We ran r²SCAN on cubic Bi2 Ca6 N1 O1 (Fm-3m) and found that its 6s-projected electron count per Bi site in the occupied bands is 1.8, its mean energy of the filled bismuth 6s states measured from the Fermi level is -12.10 eV, its 6p-projected electron count per Bi site in the occupied bands is 4.9, its mean energy of the filled bismuth 6p states measured from the Fermi level is -3.60 eV, its 2p-projected electron count per O site in the occupied bands is 5.4 and its mean energy of the filled oxygen 2p states measured from the Fermi level is -5.80 eV.
When a Ca–F defect pair (Ca<sub>Ga</sub>–F<sub>O</sub>) in monoclinic gallium(III) oxide is calculated with HSE06, the E<sub>b</sub> for (Ca<sub>Ga</sub>–F<sub>O</sub>)<sup>+</sup> formed from Ca<sub>Ga</sub><sup>0</sup> + F<sub>O</sub><sup>+</sup> (> 0 is attractive) is 0.53 eV and the E<sub>b</sub> for (Ca<sub>Ga</sub>–F<sub>O</sub>)<sup>0</sup> formed from Ca<sub>Ga</sub><sup>-</sup> + F<sub>O</sub><sup>+</sup> (> 0 is attractive) is 0.85 eV.
When Y5Ir4Zn (P4/mmm) is calculated with r²SCAN, the bulk resistivity times mean free path along the axis where the product is largest is 37.2 ×10⁻¹⁶ Ω m².
We ran r²SCAN on cubic Hf1 Ni1 (Pm-3m) (lattice fixed to that of NiTi) and found that its DOS within ~0.2 eV of E<sub>F</sub> is 0.750 states/eV per atom, its average electron speed at the Fermi level is 5.732 10⁵ m/s and its largest local spin magnetic moment μ<sub>spin</sub> is 0.000 μ_B.
When cubic As1 N3 Zr4 (Pm-3m) is calculated with r²SCAN, the mass per unit volume is 6.981 g/cm^3, the mean NN distance is 2.429 Å, the cell length a is 4.858 Å, the average distance d<sub>avg</sub> from N to the 6 nearest atoms is 2.429 Å and the average distance d<sub>avg</sub> from As to the 6 nearest atoms is 2.429 Å.
We ran r²SCAN on hexagonal Ga1 Y1 Zn1 (P6<sub>3</sub>/mmc) and found that its bare Drude plasma energy is 3.89 eV, its smallest eigenvalue of the unscreened plasma frequency tensor is 2.79 eV, its lowest volume plasmon energy E<sub>p</sub> is 13.78 eV, its plasmonic FOM (−Re ε/Im ε) at 633 nm is 0.39, its solar absorptance of an opaque sample is 44 % and its daylight transmittance of a 10 nm film is 40 %.
We ran HSE06+SOC on conduction electrons in tetragonal Cd3 Mg2 Se5 (I-4m2) and found that its Seebeck coefficient S at T = 300 K and doping concentration 1e+18 cm⁻³ is -261 μV/K, its Seebeck coefficient S at T = 300 K and doping concentration 1e+19 cm⁻³ is -98 μV/K and its Seebeck coefficient S at T = 300 K and doping concentration 1e+20 cm⁻³ is -26 μV/K.
When trigonal Ag1 Br6 Na1 Sb1 (P312) is calculated with r2SCAN+rVV10, the minimum antimony–bromine bond distance d<sub>min</sub> is 2.71 Å, the minimum silver–bromine bond distance d<sub>min</sub> is 2.82 Å and the minimum sodium–bromine bond distance d<sub>min</sub> is 2.95 Å.